First-principles data

According to r2SCAN+rVV10, the Sr-Ca-Cu compound SrCaCu2 [P-6m2] has a net moment per formula unit of 0.00 μB.
According to r²SCAN, lead aluminum oxide (PbAl4O7) [C2/c] has a total moment μ_tot of 0.00 μB per formula unit.
According to r²SCAN, Mn2VGa [Fm-3m] has a net moment of 4.4 μB/formula unit.
At the r²SCAN level, K2Li4O3 [I4/mmm] shows a total magnetic moment of 0.00 μB per formula unit.
According to r2SCAN+rVV10, Ni4GeAs3 [P63/mmc] has a total magnetic moment of 0.00 μB per formula unit.
At the rev-vdW-DF2 level, InIBr2Cl2 [C2/m] shows a total spin moment of 0.00 μB per formula unit.
According to HSE06, Al2V2O7 [C2/c] (remark: the magnetic order is undecided) has a net magnetic moment of 2.00 μB/formula unit.
At the r²SCAN level, molybdenum osmium silicide (MoOs5Si4) [P4/mmm] shows a total spin moment per formula unit of 0.00 μB.
At the r2SCAN+rVV10 level, lanthanum actinium chloride (LaAcCl6) [P-1] shows a total spin moment of 0.00 μB/formula unit.
At the PBE level, the Li-Y-Sn compound LiY5Sn3 [P63/mcm] shows a net moment of 0.00 μB/formula unit.
At the r2SCAN+U level, SrCaFeNbO6 [F-43m] shows a total spin moment of 0.00 μB per formula unit.
At the HSEsol level, tungsten vanadium selenide (W3VSe8) [P3m1] (remark: another spin order may be lower) shows a magnetic moment of 1.00 μB per formula unit.
According to r²SCAN, NaPF6 [Fm-3m] has a total magnetic moment per formula unit of 0.00 μB.
At the r²SCAN level, TaWC2 [P63/mmc] shows a magnetic moment of 0.00 μB per formula unit.
At the r²SCAN level, Sr2ZrRuO6 [P4/mmm] (remark: another spin order may be lower) shows a total magnetic moment of 2.0 μB per formula unit.
According to BLYP, CaCr2O6 [C2/m] (remark: other calculations of this phase find no net moment) has a total spin moment of 2.00 μB/formula unit.
At the r²SCAN level, Cs2AuIF8 [Immm] shows a net magnetic moment of 0.00 μB per formula unit.
At the r²SCAN level, PbBrCl3 [C2/m] shows a magnetic moment per formula unit of 0.00 μB.
According to OFR2, the Fe-Pd-Pt-Ni compound Fe3Pd3PtNi2 [Cm] (remark: another spin order may be lower) has a net magnetic moment of 11.91 μB per formula unit.
According to PBE, SrZnSi2O6 [C2/c] has a magnetic moment of 0.00 μB/formula unit.
At the r2SCAN+rVV10 level, tin oxide (SnO) [Pca21] shows a total spin moment of 0.00 μB/formula unit.
According to r²SCAN, CaGeO3 wollastonite has a magnetic moment of 0.00 μB/formula unit.
According to r²SCAN, manganese scandium nitride (Mn4ScN5) [I4/m] has a magnetic moment of 0.00 μB/formula unit.
At the HSE06 level, calcium gallium tantalum oxide (CaGaTaO5) [C2/c] shows a magnetic moment per formula unit of 0.00 μB.
At the r²SCAN level, platinum gallium germanide (Pt2Ga2Ge) [P-3m1] shows a magnetic moment per formula unit of 0.00 μB.
According to r²SCAN, lithium neptunium sulfide (Li3NpS4) [P2/c] has a total magnetic moment per formula unit of 0.00 μB.
According to r²SCAN, the Ni-Pt compound NiPt [R-3m] has a net magnetic moment of 1.13 μB per formula unit.
According to HSE06, InPS4 [I-4] has a total magnetic moment per formula unit of 0.00 μB.
At the PBE level, vacancy-ordered double perovskite Cs2WCl6 [Fm-3m] shows a total spin moment per formula unit of 2.00 μB.
At the r2SCAN+rVV10 level, indium tin bromide (In3SnBr5) [P21/m] shows a total spin moment of 0.00 μB per formula unit.
According to r²SCAN, the Ti-Rh-Fe compound TiRh2Fe [C2/m] (remark: doubtful: it relaxed to a cell whose proportions differ from the given one's by over 8%; another spin order may be lower) has a total moment μ_tot of 3.73 μB per formula unit.
At the r²SCAN level, the Cr-Mn compound CrMn5 [Cmmm] shows a magnetic moment of 0.35 μB/formula unit.